{"compound": "AgMnF3", "space_group": "C2/m, monoclinic", "method": "r²SCAN+U", "cell volume (Z = 4) [Å³]": 280.4, "volume per atom [Å³]": 14.02}
{"compound": "RbAgPS3", "space_group": "C2/m, monoclinic", "method": "r2SCAN", "cell volume [Å³]": 628.1, "number of atoms in the cell": 24}
{"compound": "C20H20Cl2CoN4O10", "space_group": "P-1, triclinic", "method": "r²SCAN+rVV10", "cell volume [Å³]": 561.4, "number of atoms in the cell": 57}
{"compound": "Ge2Sn", "space_group": "P4/nmm, tetragonal", "method": "PBEsol", "cell volume [Å³]": 129.5, "number of atoms in the cell": 6, "volume per atom [Å³]": 21.59}
{"compound": "Pt3Au2Ag", "space_group": "Amm2, orthorhombic", "method": "PBEsol", "cell volume [Å³]": 190.5, "number of atoms in the cell": 12}
{"compound": "Tl4C3", "space_group": "R-3m", "method": "PBEsol", "cell volume (hexagonal axes, 21 atoms) [Å³]": 396.7}
{"compound": "Cs2TlCl5", "space_group": "I4mm, tetragonal", "method": "r2SCAN", "cell volume (Z = 2) [Å³]": 595.2, "volume per atom [Å³]": 37.20}
{"compound": "Sc3Ga", "space_group": "Pm-3m, cubic", "method": "SevenNet-0 (machine-learned potential)", "cell volume (4 atoms) [Å³]": 85.19}
{"compound": "Sc2RuAl3", "space_group": "P63/mmc", "method": "r2SCAN", "cell volume [Å³]": 206.0, "number of atoms in the cell": 12, "volume per atom [Å³]": 17.17}
{"compound": "NaCuIn2Te4", "space_group": "I-4, tetragonal", "method": "r²SCAN+rVV10", "cell volume [Å³]": 534.2, "number of formula units Z": 2, "volume per atom [Å³]": 33.39}
{"compound": "rock-salt boron monophosphide", "method": "PBEsol", "cell volume [Å³]": 79.15, "number of formula units Z": 4, "volume per atom [Å³]": 9.894}
{"compound": "BaS2O6F2", "space_group": "P-3m1", "method": "r2SCAN", "cell volume (Z = 1) [Å³]": 182.1}